First-principles data

[DFT-r2SCAN] ScGe (Cmcm, orthorhombic), dilute solid solution of gallium (remark: it replaces Ge; with a chemical potential of -0.61 eV for the replaced atom): heat of solution with respect to the pure elemental solute = -0.40 eV
[DFT-r2SCAN] Heusler FeCo2Ge, dilute solid solution of barium (remark: it replaces Fe; with a chemical potential of -0.61 eV for the replaced atom): heat of solution with respect to the pure elemental solute = 5.29 eV
[DFT-r2SCAN] Cu3Au-type PtNi3, dilute solid solution of tantalum (remark: it replaces Ni; with a chemical potential of -0.05 eV for the replaced atom): heat of solution with respect to the pure elemental solute = -1.42 eV
[DFT-r2SCAN] alpha-MoSi2 (I4/mmm), dilute Nb solute (remark: it replaces Mo; with a chemical potential of -1.41 eV for the replaced atom): heat of solution with respect to the pure elemental solute = -1.19 eV